Simulation summary

| crystal | symmetry | functional | As-site bond length averaged over the 4 nearest neighbours [Å] |
|---|---|---|---|
| AlGa2In3As6 | Cm | DFT (r2SCAN) | 2.552 |